Simulation summary

1. BaIn2Te4 [Cccm]: derived from a search for surface states (r2SCAN+rVV10) (remark: may differ on a face or cut of like energy) bulk bandgap retention at the surface with a semilocal functional 100 %